Q: What does PBEsol give for the cadmium bismuth nitride CdBi3N (Pm-3m)?
A: The lowest optical phonon at the zone centre (negative if imaginary) is -119.6 cm⁻¹.

Q: What does HSE06+D3 give for TeAsBr (P3m1)?
A: The lowest optical phonon at the zone centre (negative if imaginary) is 71.99 cm⁻¹.

Task: estimate the SG4 result for Fr2RbH3 (I4/mmm).
Answer: lowest optical phonon at the zone centre (negative if imaginary) 24.90 cm⁻¹

Q: What does PET-MAD-S 1.6 (machine-learned potential) give for ordered Hf0.5Zr0.5MoSi (I4mm)?
A: The lowest optical phonon at the zone centre (negative if imaginary) is 112.1 cm⁻¹.

In the lab, SiO2 (amorphous) at ambient pressure shows an electronic permittivity of 2.098 (extrapolated from visible refractive index, refractive index dispersion). In the lab, SiO2 (quartz, P3121) at ambient pressure shows a refractive index of 1.553 (at 589.3 nm, 293 K).
Task: estimate the r²SCAN result for SiO2 (P2_1) (at 4 GPa).
Answer: lowest optical phonon at the zone centre (negative if imaginary) 57.62 cm⁻¹, mean electronic relative permittivity 2.320 and long-wavelength refractive index (mean over directions) 1.523

Task: estimate the r²SCAN result for cubic BaNbO3.
Answer: lowest optical phonon at the zone centre (negative if imaginary) 136.0 cm⁻¹

Q: What does PBEsol give for Zn3SSeTe (Imm2)?
A: The lowest optical phonon at the zone centre (negative if imaginary) is 55.17 cm⁻¹.

Q: What does r²SCAN give for the scandium aluminum oxide ScAlO3 (R-3)?
A: The lowest optical phonon at the zone centre (negative if imaginary) is 237.3 cm⁻¹, the mean lattice thermal conductivity at 300 K is 15.11 W/(m K), the lattice thermal conductivity across the c axis at 300 K is 14.85 W/(m K), the lattice thermal conductivity along the c axis at 300 K is 15.62 W/(m K) and the mean lattice thermal conductivity at 300 K with a single isotope of each element is 15.12 W/(m K).

Q: What does r2SCAN+D3(BJ) give for the hafnium zirconium tin sulfide HfZrSnS6 (P312)?
A: The lowest optical phonon at the zone centre (negative if imaginary) is 46.72 cm⁻¹.

Q: What does PBEsol give for Nb6RuAlC4 (P-6m2)?
A: The lowest optical phonon at the zone centre (negative if imaginary) is 45.52 cm⁻¹, the resistivity from phonons at 300 K (in the basal plane) is 51.34 μΩ cm, the resistivity from phonons at 300 K (along c) is 136.5 μΩ cm, the electron-phonon coupling constant λ is 0.591 and the electrons' mean free path at 300 K is 3.659 nm.

Task: estimate the r²SCAN result for AlCdPt2In2 intermetallic (P-4m2).
Answer: lowest optical phonon at the zone centre (negative if imaginary) 70.85 cm⁻¹

Experimentally, unstrained BN (cubic, F-43m) has a thermal conductivity of 6 W/(cm K), or 600 W/(m K) (polycrystal) and a thermal conductivity of 6 W/(cm K) (300 K).
Q: What does r²SCAN give for zinc blende BN (+0.5% biaxial strain in the (111) plane)?
A: The lowest optical phonon at the zone centre (negative if imaginary) is 1024 cm⁻¹, the mean lattice thermal conductivity at 300 K is 781.7 W/(m K), the lattice thermal conductivity across the c axis at 300 K is 774.0 W/(m K), the lattice thermal conductivity along the c axis at 300 K is 797.3 W/(m K) and the mean lattice thermal conductivity at 300 K with a single isotope of each element is 1730 W/(m K).

Task: estimate the PBEsol result for TaAu5 intermetallic (C2/m).
Answer: lowest optical phonon at the zone centre (negative if imaginary) 42.88 cm⁻¹

Task: estimate the r²SCAN result for Hg2STe (P-4m2) (+2% biaxial strain in the (001) plane).
Answer: lowest optical phonon at the zone centre (negative if imaginary) 15.93 cm⁻¹

Task: estimate the PET-MAD-S 1.6 (machine-learned potential) result for TaMoSi (Ima2).
Answer: lowest optical phonon at the zone centre (negative if imaginary) 124.1 cm⁻¹

Task: estimate the LDA result for beta-PdCu (-1.5% biaxial strain in the (111) plane, other dimensions held).
Answer: lowest optical phonon at the zone centre (negative if imaginary) 235.7 cm⁻¹